{"compound": "AuGaS2", "space_group": "Cc", "system": "at 300 K", "method": "r2SCAN meta-GGA", "κ_ph ∥ a [W/(m·K)]": 3.9, "lattice contribution to the b-axis thermal conductivity [W/(m·K)]": 1.8, "c-axis lattice thermal conductivity [W/(m·K)]": 2.2}
{"compound": "monoclinic SrCrP2O7", "space_group": "P21/c", "system": "temp. 300 K", "method": "r2SCAN+U", "κ_lat [W/(m·K)]": 2.3, "lattice thermal conductivity κ_pure of isotopically pure material [W/(m·K)]": 2.3, "lattice thermal conductivity including grain-boundary scattering (100 nm grains) [W/(m·K)]": 1.9, "thermal diffusivity due to phonons [mm²/s]": 1.1, "isochoric heat capacity Cv [MJ/(m³ K)]": 2.14, "anharmonic linewidth/frequency (heat-capacity-weighted, %)": 1.8}
{"compound": "alpha-V2O5", "system": "temp. 600 K", "method": "r2SCAN+rVV10", "κ_ph ∥ a [W/(m·K)]": 5.3, "lattice contribution to the b-axis thermal conductivity [W/(m·K)]": 3.4, "c-axis lattice thermal conductivity [W/(m·K)]": 2.1}
{"compound": "Mg4GeSi", "space_group": "P4/mmm", "system": "at 600 K", "method": "r2SCAN meta-GGA", "κ_ph ∥ a [W/(m·K)]": 3.9, "lattice contribution to the b-axis thermal conductivity [W/(m·K)]": 3.9, "c-axis lattice thermal conductivity [W/(m·K)]": 3.6}
{"compound": "Na2BeGeO4", "space_group": "P21/c", "system": "at 300 K", "method": "r2SCAN meta-GGA", "κ_lat [W/(m·K)]": 3.7, "lattice thermal conductivity κ_pure of isotopically pure material [W/(m·K)]": 3.7, "lattice thermal conductivity including grain-boundary scattering (100 nm grains) [W/(m·K)]": 2.9, "thermal diffusivity due to phonons [mm²/s]": 1.4, "isochoric heat capacity Cv [MJ/(m³ K)]": 2.63, "anharmonic linewidth/frequency (heat-capacity-weighted, %)": 2.4}
{"compound": "CaUO4", "space_group": "R-3m", "system": "at 600 K", "method": "r2SCAN meta-GGA", "κ_ph ∥ a [W/(m·K)]": 5.6, "lattice contribution to the b-axis thermal conductivity [W/(m·K)]": 5.6, "c-axis lattice thermal conductivity [W/(m·K)]": 4.5}
{"compound": "LaScS3", "space_group": "Pnma", "system": "at 600 K", "method": "r2SCAN meta-GGA", "κ_ph ∥ a [W/(m·K)]": 0.90, "lattice contribution to the b-axis thermal conductivity [W/(m·K)]": 1.6, "c-axis lattice thermal conductivity [W/(m·K)]": 1.1}
{"compound": "rhombohedral Cu3TaTe3S", "space_group": "R3m", "system": "temp. 600 K", "method": "r2SCAN+rVV10", "κ_ph ∥ a [W/(m·K)]": 2.5, "lattice contribution to the b-axis thermal conductivity [W/(m·K)]": 2.5, "c-axis lattice thermal conductivity [W/(m·K)]": 2.3}
{"compound": "triclinic Ta6S", "space_group": "P-1", "system": "temp. 300 K", "method": "r2SCAN meta-GGA", "remark": "metallic, and in good metals electrons carry most of the heat; the lattice part leaves out scattering by electrons, so may be too high", "κ_ph ∥ a [W/(m·K)]": 7.2, "lattice contribution to the b-axis thermal conductivity [W/(m·K)]": 7.2, "c-axis lattice thermal conductivity [W/(m·K)]": 6.5}
{"compound": "orthorhombic LaInS3", "space_group": "Pnma", "system": "temp. 300 K", "method": "r2SCAN meta-GGA", "κ_ph ∥ a [W/(m·K)]": 1.5, "lattice contribution to the b-axis thermal conductivity [W/(m·K)]": 2.1, "c-axis lattice thermal conductivity [W/(m·K)]": 1.6}
{"compound": "Y3ScO6", "space_group": "Cmc21", "system": "at 600 K", "method": "r2SCAN meta-GGA", "κ_lat [W/(m·K)]": 2.6, "lattice thermal conductivity κ_pure of isotopically pure material [W/(m·K)]": 2.6, "lattice thermal conductivity including grain-boundary scattering (100 nm grains) [W/(m·K)]": 2.2, "thermal diffusivity due to phonons [mm²/s]": 0.89, "isochoric heat capacity Cv [MJ/(m³ K)]": 2.89, "anharmonic linewidth/frequency (heat-capacity-weighted, %)": 4.9}
{"compound": "orthorhombic TlTaWO6", "space_group": "Ima2", "system": "temp. 300 K", "method": "r2SCAN meta-GGA", "κ_ph ∥ a [W/(m·K)]": 1.7, "lattice contribution to the b-axis thermal conductivity [W/(m·K)]": 1.5, "c-axis lattice thermal conductivity [W/(m·K)]": 1.4}